Nb1 Pb2 in No. 70; SG4; cell volume 1129 Å³; number of atoms in the cell 48
alpha-CF4; LDA (remark: doubtful: the pseudopotential, basis or grid may have caused an error); cell volume 216.0 Å³; number of atoms in the cell 20; volume per atom 10.80 Å³
Ga3 Mg8 Zn2 in No. 65; r2SCAN; cell volume 545.5 Å³; number of formula units Z 2
Cu1 Ni1 Ti4 in No. 123; r2SCAN; cell volume (6 atoms) 89.00 Å³; volume per atom 14.83 Å³
In1 Pd6 Sb2 in No. 189; r2SCAN; cell volume (Z = 1) 154.6 Å³
O3 Ru1 V1 in No. 161; SevenNet-l3i5 (machine-learned potential) (remark: doubtful: it relaxed to a cell whose proportions differ from the given one's by over 8%); cell volume (hexagonal axes, 30 atoms) 316.0 Å³
As1 Br6 Li2 Tl1 in No. 148; LDA; cell volume (hexagonal axes, Z = 3) 835.0 Å³
La1 S4 Y2 in No. 63; r2SCAN; cell volume 674.0 Å³; number of atoms in the cell 28
Al1 C1 N1 W1 in No. 156; PBE; cell volume 48.00 Å³; number of atoms in the cell 4; volume per atom 12.00 Å³
Ni; PBE; cell volume (4 atoms) 43.56 Å³
Al5 Zn3 in No. 2; r2SCAN; cell volume 256.5 Å³; number of formula units Z 2
orthorhombic ZnSiN2 in Pna21; PBEsol; cell volume 164.5 Å³; number of formula units Z 4
Ge1 Sc2 Te4 in No. 166; r2SCAN+rVV10; cell volume (hexagonal axes) 613.4 Å³; number of atoms in the cell 21; volume per atom 29.21 Å³
Al1 Ge1 La1 in No. 109; PBE; cell volume 284.0 Å³; number of atoms in the cell 12
Co1 Ir1 Ni2 Si8 in No. 166; PBEsol; cell volume (hexagonal axes, Z = 3) 483.2 Å³
rock-salt ZnS in Fm-3m; HSE06; cell volume (Z = 4) 130.9 Å³